DFT results

1. TiTa₂Co₉ (P4/mmm, #123): DFT (r2SCAN) volume 12 A^3/atom
2. DyNi(SO₄)(OH)₃ (Pnma, #62): r2SCAN+U second-order elastic constant C44 34.1 GPa, second-order elastic constant C55 46.2 GPa, second-order elastic constant C66 49.2 GPa
3. Tl₂WO₆ (P2/c, #13): DD-r2SCANH with spin-orbit coupling calculated band-gap energy 2.7 eV
4. SrCuBi (11-20) (P6₃/mmc, #194), film 6.9 angstroms in thickness: HSE12 calculated Eg (direct) 0.735 eV